We ran DFT (PBEsol) on Au₃Mg₄ [No. 139] and found that its unit-cell volume (14 atoms) is 249.0 Å³.

We ran DFT-LDA on Mg₂Zn₃S₄Te [No. 160] and found that its unit-cell volume (hexagonal axes) is 653.8 Å³ and its number of formula units Z is 3.

We ran DFT-LDA on GeSnO₂ [No. 99] and found that its unit-cell volume is 60.36 Å³ and its number of formula units Z is 1.

We ran r2SCAN+rVV10 on Y6Te5S [C2/m] and found that its unit-cell volume is 665.8 Å³, its number of formula units Z is 2 and its volume per atom is 27.74 Å³.

When ZrCoP [F-43m] is calculated with DFT (PBEsol), the unit-cell volume (Z = 4) is 179.4 Å³.

When EuLa₄Zn₂Bi [No. 140] is calculated with PBE+U, the unit-cell volume (Z = 4) is 1013 Å³.

We ran r2SCAN meta-GGA on Hf₂GeSiO₈ [No. 12] and found that its unit-cell volume is 251.5 Å³ and its number of formula units Z is 2.

When Ca₄₈HfGe₇O₆₄ [No. 225] is calculated with r2SCAN meta-GGA, the unit-cell volume (Z = 4) is 6677 Å³.

When AlIn3P2AsSb [Pm] is calculated with PET-OMat-S+D3(BJ) (machine-learned potential), the unit-cell volume is 215.9 Å³ and the number of formula units Z is 1.

We ran DFT (PBEsol) on Pd2SiGe [Pmc21] and found that its unit-cell volume (8 atoms) is 121.5 Å³.

We ran r2SCAN+rVV10 on LaAgSb₂ [No. 139] and found that its unit-cell volume is 422.9 Å³ and its number of atoms in the cell is 16.

When W₂Pt₃ [No. 139] is calculated with DFT (PBEsol), the unit-cell volume (Z = 2) is 150.7 Å³ and the volume per atom is 15.07 Å³.

When Sn₂AsTe [No. 166] is calculated with r2SCAN+rVV10, the unit-cell volume (hexagonal axes) is 2730 Å³ and the number of formula units Z is 24.

We ran r2SCAN meta-GGA on La₂Pd₃Al₄Si [No. 115] and found that its unit-cell volume (Z = 1) is 196.4 Å³.

We ran CHGNet 0.3.0 (machine-learned potential) on zinc blende ZnS and found that its unit-cell volume is 161.7 Å³ and its number of atoms in the cell is 8.

We ran r2SCAN meta-GGA on MgZrAu [No. 129] and found that its unit-cell volume (Z = 2) is 120.9 Å³ and its volume per atom is 20.14 Å³.

We ran r2SCAN+rVV10 on YCF7 [P-3] and found that its unit-cell volume (Z = 6) is 799.7 Å³ and its volume per atom is 14.81 Å³.

When C₁₄H₂₄N₆O₁₂S₂Zn [No. 2] is calculated with r2SCAN+rVV10, the unit-cell volume is 513.9 Å³, the number of formula units Z is 1 and the volume per atom is 8.710 Å³.

We ran MACE-MPA-0 (machine-learned potential) on AlCu [No. 221] and found that its unit-cell volume is 26.45 Å³, its number of atoms in the cell is 2 and its volume per atom is 13.23 Å³.

We ran r2SCAN meta-GGA on In4NP2As [Pmm2] and found that its unit-cell volume (Z = 1) is 187.4 Å³ and its volume per atom is 23.43 Å³.

When Sc₃Au₂Pt [No. 123] is calculated with mBEEF, the unit-cell volume is 112.0 Å³ and the number of atoms in the cell is 6.

We ran HSE06 hybrid DFT on AgSn2 [Fm-3m] and found that its unit-cell volume is 307.0 Å³ and its number of formula units Z is 4.

We ran vdW-DF2 on Pt3Mg [Pm-3m] and found that its unit-cell volume is 68.45 Å³ and its number of atoms in the cell is 4.

We ran BEEF-vdW on Fe₂CoPd₉ [No. 123] and found that its unit-cell volume is 179.9 Å³ and its number of formula units Z is 1.